Calculated properties

Compound  Space group  Theory  Result
BaBS3  #1  r2SCAN+rVV10  cell volume 250.4 Å³; number of atoms in the cell 10
TaMoC (tantalum molybdenum carbide)  #29  r2SCAN meta-GGA  cell volume (12 atoms) 156.6 Å³
In2SSe2  #12  r2SCAN meta-GGA  cell volume (20 atoms) 511.7 Å³; volume per atom 25.58 Å³
MoSSe  #160  r2SCAN+D3(BJ)+SOC  cell volume (hexagonal axes) 344.2 Å³; number of atoms in the cell 18; volume per atom 19.12 Å³